PdPt5Cu2 (space group I4/mmm)
functional: r2SCAN
unit-cell volume (Z = 2): 229.8 Å³

CdPb3Zn4Se8 (space group P3m1)
functional: r2SCAN
unit-cell volume (Z = 1): 456.9 Å³